First-principles data

We ran PET-OMAD-S+D3(BJ) (machine-learned potential) on MgZn2S2Se [I-4m2, no. 119] and found that its unit-cell volume is 248.5 Å³ and its number of formula units Z is 2.
We ran r2SCAN on ScAl3N4 [Amm2, no. 38] and found that its conventional cell volume is 182.2 Å³, its number of atoms in the cell is 16 and its volume per atom is 11.39 Å³.
We ran PBEsol on LiFeHf2O6 [R3, no. 146] and found that its unit-cell volume (hexagonal axes, 30 atoms) is 338.0 Å³ and its volume per atom is 11.27 Å³.
When CaBe2N2 [I4/mcm, no. 140] is calculated with r2SCANh, the cell volume (60 atoms) is 637.2 Å³ and the volume per atom is 10.62 Å³.
When Cr4Al [I4/m, no. 87] is calculated with HSE06, the cell volume is 116.3 Å³ and the number of atoms in the cell is 10.
We ran PET-OMat-S (machine-learned potential) on Zr2AuAl3 [R-3m, no. 166] and found that its conventional cell volume (hexagonal axes, Z = 3) is 321.3 Å³.
When Mg2IrO4 [P2/m] is calculated with HSE06, the volume of the unit cell is 73.72 Å³ and the number of formula units Z is 1.
When MoCu [R-3m, no. 166] is calculated with PET-OMAD-S (machine-learned potential), the unit-cell volume (hexagonal axes) is 81.59 Å³ and the number of formula units Z is 3.
When Ba3WO6 (tribarium tungstate) [Fm-3m, no. 225] is calculated with PET-MAD-S 1.6 (machine-learned potential), the volume of the unit cell (Z = 4) is 693.1 Å³.
When V3Mn5NiGa3 [I-4m2] is calculated with r2SCAN, the unit cell volume (Z = 2) is 323.0 Å³.
We ran r2SCAN on Ti2VC2 [R-3m] and found that its unit cell volume (hexagonal axes) is 170.9 Å³ and its number of formula units Z is 3.
We ran revPBE+D3 on half-Heusler GdPdBi and found that its cell volume (Z = 4) is 292.9 Å³.